C12H12CuN12 (C2/c) was studied in r²SCAN+rVV10, where its density-of-states mass of conduction electrons equals 18 m₀, its effective density of states at the conduction band edge at 300 K equals 1.9e+21 cm^-3, its CB1–CB2 separation within the CBM spin channel equals 0.00 eV, its hole DOS effective mass equals 13 m₀, its hole effective density of states (Nv) at 300 K equals 1.2e+21 cm^-3 and its E(VB) − E(VB−1) in the spin channel of the valence-band maximum equals 0.00 eV.
rhombohedral Na$_{3}$Ir$_{2}$O$_{6}$ (R$\bar{3}$) was studied in r2SCAN, where its density-of-states mass of conduction electrons equals 5.1 m₀, its effective density of states at the conduction band edge at 300 K equals 2.9e+20 cm^-3, its CB1–CB2 separation within the CBM spin channel equals 0.00 eV, its spin splitting between the conduction band edges equals 0.12 eV, its hole effective mass m$_{p}$* equals 1.5 m₀ and its hole DOS effective mass equals 2.5 m₀.
triclinic BAsO$_{3}$ (P$\bar{1}$) was studied in r²SCAN+rVV10, where its density-of-states mass of conduction electrons equals 2.7 m₀, its effective density of states at the conduction band edge at 300 K equals 1.1e+20 cm^-3, its ΔE to next CB equals 0.55 eV, its hole effective mass m$_{p}$* equals 2.1 m₀, its hole DOS effective mass equals 5.0 m₀ and its hole effective density of states (Nv) at 300 K equals 2.8e+20 cm^-3.
Within r2SCAN, monoclinic Rb$_{3}$Sr$_{2}$NpO$_{6}$ (C2/m) is found to have a density-of-states mass of conduction electrons of 8.4 m₀, an effective density of states at the conduction band edge at 300 K of 6.1e+20 cm^-3, a CB1–CB2 separation within the CBM spin channel of 0.02 eV, a spin splitting between the conduction band edges of 0.51 eV, a hole effective mass m$_{p}$* of 26 m₀ and a hole DOS effective mass of 10 m₀.
Within r2SCAN, trigonal Rb$_{2}$In$_{2}$As$_{2}$O$_{7}$ (P$\bar{3}$m1) is found to have a density-of-states mass of conduction electrons of 0.90 m₀, an effective density of states at the conduction band edge at 300 K of 2.1e+19 cm^-3, a ΔE to next CB of 0.94 eV, a hole effective mass m$_{p}$* of 8.1 m₀, a hole DOS effective mass of 20 m₀ and a hole effective density of states (Nv) at 300 K of 2.2e+21 cm^-3.
Within r²SCAN+rVV10, monoclinic K$_{2}$Pb$_{2}$Te$_{2}$Se (C2/m) is found to have a density-of-states mass of conduction electrons of 0.69 m₀, an effective density of states at the conduction band edge at 300 K of 1.5e+19 cm^-3, a ΔE to next CB of 0.43 eV, a hole effective mass m$_{p}$* of 0.41 m₀, a hole DOS effective mass of 1.0 m₀ and a hole effective density of states (Nv) at 300 K of 2.6e+19 cm^-3.
BaAl2P2 (P21/c) was studied in r2SCAN, where its density-of-states mass of conduction electrons equals 1.6 m₀, its effective density of states at the conduction band edge at 300 K equals 5.3e+19 cm^-3, its ΔE to next CB equals 0.00 eV, its hole effective mass m$_{p}$* equals 1.0 m₀, its hole DOS effective mass equals 2.7 m₀ and its hole effective density of states (Nv) at 300 K equals 1.1e+20 cm^-3.
Within r2SCAN, trigonal LiSrScF$_{6}$ (P$\bar{3}$1c) is found to have a density-of-states mass of conduction electrons of 42 m₀, an effective density of states at the conduction band edge at 300 K of 6.7e+21 cm^-3, a ΔE to next CB of 0.00 eV, a hole effective mass m$_{p}$* of 20 m₀, a hole DOS effective mass of 32 m₀ and a hole effective density of states (Nv) at 300 K of 4.5e+21 cm^-3.
Within r²SCAN+U+rVV10, monoclinic Tl$_{2}$Ni(SeO$_{3}$)$_{2}$ (C2/m) is found to have a density-of-states mass of conduction electrons of 14 m₀, an effective density of states at the conduction band edge at 300 K of 1.3e+21 cm^-3, a CB1–CB2 separation within the CBM spin channel of 1.19 eV, a hole effective mass m$_{p}$* of 3.3 m₀, a hole DOS effective mass of 4.5 m₀ and a hole effective density of states (Nv) at 300 K of 2.4e+20 cm^-3.
Within r²SCAN+U+rVV10, NaAgMnBr6 (P312) is found to have a density-of-states mass of conduction electrons of 10 m₀, an effective density of states at the conduction band edge at 300 K of 8.2e+20 cm^-3, a CB1–CB2 separation within the CBM spin channel of 0.03 eV, a hole effective mass m$_{p}$* of 10 m₀, a hole DOS effective mass of 9.7 m₀ and a hole effective density of states (Nv) at 300 K of 7.6e+20 cm^-3.
Within r²SCAN+rVV10, monoclinic K$_{2}$MgP$_{2}$S$_{6}$ (P2$_{1}$/c) is found to have a density-of-states mass of conduction electrons of 1.7 m₀, an effective density of states at the conduction band edge at 300 K of 5.4e+19 cm^-3, a ΔE to next CB of 0.10 eV, a hole effective mass m$_{p}$* of 1.8 m₀, a hole DOS effective mass of 4.1 m₀ and a hole effective density of states (Nv) at 300 K of 2.1e+20 cm^-3.
La2FeSbO7 (Imma) was studied in r²SCAN+U, where its density-of-states mass of conduction electrons equals 1.7 m₀, its effective density of states at the conduction band edge at 300 K equals 5.4e+19 cm^-3, its CB1–CB2 separation within the CBM spin channel equals 0.27 eV, its hole effective mass m$_{p}$* equals 3.2 m₀, its hole DOS effective mass equals 6.5 m₀ and its hole effective density of states (Nv) at 300 K equals 4.1e+20 cm^-3.
Within r²SCAN+rVV10, monoclinic C$_{18}$H$_{12}$F$_{2}$O$_{6}$ (P2$_{1}$/c) is found to have a density-of-states mass of conduction electrons of 4.5 m₀, an effective density of states at the conduction band edge at 300 K of 2.4e+20 cm^-3, a ΔE to next CB of 0.00 eV, a hole effective mass m$_{p}$* of 4.4 m₀, a hole DOS effective mass of 6.7 m₀ and a hole effective density of states (Nv) at 300 K of 4.4e+20 cm^-3.
Within r2SCAN, monoclinic NH$_{4}$YbP$_{2}$O$_{7}$ (P2$_{1}$/c) is found to have a density-of-states mass of conduction electrons of 15 m₀, an effective density of states at the conduction band edge at 300 K of 1.5e+21 cm^-3, a CB1–CB2 separation within the CBM spin channel of 0.00 eV, a spin splitting between the conduction band edges of 4.45 eV, a hole effective mass m$_{p}$* of 24 m₀ and a hole DOS effective mass of 9.7 m₀.
Y5CuW8O32 (C2) was studied in r2SCAN, where its density-of-states mass of conduction electrons equals 3.3 m₀, its effective density of states at the conduction band edge at 300 K equals 1.5e+20 cm^-3, its ΔE to next CB equals 0.28 eV, its hole DOS effective mass equals 19 m₀, its hole effective density of states (Nv) at 300 K equals 2.1e+21 cm^-3 and its valence-band separation E$_{v1}$ − E$_{v2}$ equals 0.21 eV.
tetragonal Gd$_{2}$CoZnAs$_{2}$O$_{2}$ (P$\bar{4}$m2) was studied in r2SCAN, where its density-of-states mass of conduction electrons equals 0.87 m₀, its effective density of states at the conduction band edge at 300 K equals 2e+19 cm^-3, its CB1–CB2 separation within the CBM spin channel equals 0.59 eV, its hole effective mass m$_{p}$* equals 0.78 m₀, its hole DOS effective mass equals 1.6 m₀ and its hole effective density of states (Nv) at 300 K equals 5.3e+19 cm^-3.